Computed values

V5RhIr4 (P4/mmm) was studied in r2SCAN meta-GGA, where its Re εr at 633 nm wavelength equals 7.8 and its ε2 at 633 nm equals 36. Within r2SCAN meta-GGA, V3Cr2Pd (P4/mmm) is found to have a V–Cr nearest-neighbor distance of 2.52 Å and a V–Pd nearest-neighbor distance of 2.69 Å. Within r2SCAN meta-GGA, NiBiSb (Pmn21) is found to have a (ρλ)_max (worst transport axis) of 16.7 ×10⁻¹⁶ Ω m². Cs2LaBiSe4 (P2/m, No. 10) was studied in r2SCAN shifted to the HSE06 gap + spin-orbit coupling, where its calculated E_onset − Eg equals 0.27 eV, its threshold energy for direct absorption of 10 per micrometer equals 2.43 eV, its optical absorption coefficient for vertical transitions at a wavelength of 589 nm equals 0.92 per μm and its theoretical maximum power conversion efficiency of a 0.5 μm thick solar cell from direct absorption equals 17.4 %. Within r2SCAN meta-GGA, a self-localized hole in Ag2Ta4O11 (R-3c, No. 167) is found to have a stabilisation energy of the self-trapped state of 0.73 eV, a level energy relative to the VBM (E − E_VBM) of 1.73 eV, a strain energy of the distorted lattice of 1.00 eV and a hopping energy barrier E_hop of 0.27 eV. Mg3BN3 (P63/mmc) (-0.5% biaxial strain in the (11-20) plane) was studied in DFT (PBEsol), where its lowest q = 0 optical phonon frequency ν_opt (minus sign if imaginary) equals 46.90 cm-1. ZnIn2SeS3 (P1) was studied in r2SCAN and r2SCAN+rVV10 (remark: signs depend on the cell's orientation), where its r32 equals -0.34 pm/V, its r21 equals -0.33 pm/V, its r11 equals -0.31 pm/V, its r23 equals -0.17 pm/V, its r61 equals -0.13 pm/V and its r13 equals -0.09 pm/V. Within r2SCAN meta-GGA, Zr8Al (I4/mmm) is found to have an incompressibility of 94 GPa. CsHgF4 (C2/c) was studied in r2SCAN meta-GGA, where its average QTAIM atomic volume of Cs equals 35.0 Å^3, its average QTAIM atomic volume of Hg equals 16.9 Å^3 and its average QTAIM atomic volume of F equals 16.8 Å^3. Within Boltzmann equation in r2SCAN+U, CoGa2O4 (Fd-3m) (temperature: 300) is found to have a r2SCAN+U BTE mode-averaged phonon linewidth normalized by frequency at room temperature of 1.54 % and a coherence fraction κC/κL at room temperature (r2SCAN+U, BTE) of 3.34 %. Within r2SCAN meta-GGA, pseudowollastonite (CaSiO3) (C2/c) is found to have an elastic stiffness constant C44 of 69.0 GPa, an elastic stiffness constant C55 of 70.8 GPa, an elastic stiffness constant C66 of 42.1 GPa, an elastic stiffness constant C15 of 4.3 GPa, an elastic stiffness constant C25 of 3.2 GPa and an elastic stiffness constant C35 of -4.6 GPa. Fe2SnCl6 (C2/m, No. 12) was studied in r2SCAN+U, where its magnitude of ms(Fe) with SOC equals 3.61 Bohr magnetons. Within r2SCAN meta-GGA, Sc4CS3 (Pnnm, No. 58) is found to have a net magnetic moment μ of 0.0 μB/atom. Ta2WC3 (P6_3/mmc, No. 194) was studied in r2SCAN meta-GGA, where its net magnetic moment μ equals 0.0 μB/atom. A Ru interstitial (Ru_i) in a-Zr33.33O66.67 (mean across sites) was studied in HSE06 hybrid DFT (remark: this method failed its lab check; a learned potential made the glass), where its effective U for charge state +3 equals 0.67 eV, its effective U for charge state +2 equals 1.09 eV and its effective U for charge state +1 equals 0.16 eV. Within r2SCAN+rVV10, Cu2GeF8 (C2/m, No. 12) is found to have an exfoliation energy normalised by in-plane area of 21.8 meV/Å^2, an exfoliation energy of 71 meV/atom, an interlayer binding energy without relaxation of the isolated layer of 26.3 meV/Å^2 and an ionisation energy of the monolayer of 8.12 eV. RbPaAs2O6 (R-3, No. 148) was studied in r2SCAN meta-GGA, where its distance to the convex hull equals 7 meV/atom, its cohesive energy of the solid equals 5.30 eV atom⁻¹, its theoretical density equals 5.17 g/cm3 and its formation energy per atom including spin-orbit coupling equals -2.324 eV atom⁻¹. Na2Li10Sn3Sb (P4/mmm) was studied in r2SCAN meta-GGA, where its G-modulus equals 22 GPa and its Young modulus equals 52 GPa. YCuZrS4 (Imma) was studied in r2SCAN meta-GGA, where its single-axis rms displacement u_rms (Y, 0 K) equals 0.041 Å, its single-axis rms displacement u_rms (Cu, 0 K) equals 0.053 Å, its single-axis rms displacement u_rms (Zr, 0 K) equals 0.040 Å and its single-axis rms displacement u_rms (S, 0 K) equals 0.050 Å. Within r2SCAN meta-GGA, CdSiN2 (Pna2_1, No. 33) (remark: signs depend on the cell's orientation) is found to have a r13 of -0.50 pm/V, a r42 of 0.48 pm/V, a r33 of -0.42 pm/V, a r51 of -0.24 pm/V and a r23 of 0.19 pm/V. Within r2SCAN+U, LaCrTiO6 (P-31c, No. 163) is found to have a valence-band effective DOS at room temperature of 3.3e+20 cm⁻³, an E(VB) − E(VB−1) in the spin channel of the valence-band maximum of 0.00 eV and an absolute VBM↑–VBM↓ separation of 0.70 eV. Zr2TlC (P63/mmc) was studied in r2SCAN meta-GGA, where its unscreened intraband plasma energy equals 3.90 eV, its smallest principal Drude plasma energy ħω_p equals 1.82 eV, its lowest plasmon excitation energy equals 15.68 eV, its solar absorptance αs (opaque) equals 47 %, its T_lum (film thickness 10 nm) equals 23 % and its width of the hyperbolic frequency range equals 0.00 eV. Within r2SCAN+rVV10, CuC2N3 (Cmcm, No. 63) is found to have a total IR intensity per unit volume between 1800 and 2500 cm⁻¹ of 48.53 km/mol per Å³. Within r2SCAN+rVV10, the hexagonal TaB2(10-11)/orthorhombic YF3(010) interface is found to have a minimum interfacial distance of 2.29 Å and an interface dipole of 1.18 eV. Within a learned potential, a-Si0.71Sc0.29O1.565N0.193 is found to have a mass per unit volume of 2.699 g/cm3, a number density of 73.832 atoms/nm³ and a mean coordination number (CN) of cations of 4.427. Zr4InSn (P4/mcc, No. 124) was studied in r2SCAN meta-GGA, where its optical absorption per unit volume of a small spherical particle in water between 400 and 700 nm equals 17 μm²/μm³ and its optical absorption per unit volume of a small spherical particle in water between 700 and 1350 nm equals 6.0 μm²/μm³. Within BLYP, Fe5Ni6Al (Immm) (remark: doubtful: it includes the strain energy of another functional's geometry) is found to have an enthalpy of formation of -0.1 eV atom⁻¹. Within r2SCAN + spin-orbit coupling, electrons in Pm2O3 (P-3m1) is found to have a maximum S²σ/τ at room temperature of 7.0 ×10¹⁰ W/(m K² s), a maximum S²σ/τ at 600 K of 21 ×10¹⁰ W/(m K² s) and a maximum S²σ/τ at 900 K of 43 ×10¹⁰ W/(m K² s). Within r2SCAN meta-GGA, BaPd4B (P6/mmm, No. 191) is found to have a calculated band gap of 0.0 eV. Within r2SCAN meta-GGA, Hf6VRh5 (Pmmn, No. 59) is found to have a Hf 5d PDOS per atom integrated over occupied states of 2.9, a Hf 5d-band center vs. EF (occupied states) of -2.89 eV, a V 3d PDOS per atom integrated over occupied states of 3.9, a V 3d-band center vs. EF (occupied states) of -1.83 eV, a Rh 4d PDOS per atom integrated over occupied states of 8.3 and a Rh 4d-band center vs. EF (occupied states) of -3.31 eV. Sr2Ga2TiTa2O10 (Imm2, No. 44) was studied in r2SCAN meta-GGA, where its net magnetic moment μ equals 0.0 μB/atom. Ge(SeO3)2 (P21/c) was studied in r2SCAN meta-GGA, where its single-axis rms displacement u_rms (Ge, 298 K) equals 0.076 Å, its single-axis rms displacement u_rms (Se, 298 K) equals 0.083 Å and its single-axis rms displacement u_rms (O, 298 K) equals 0.098 Å.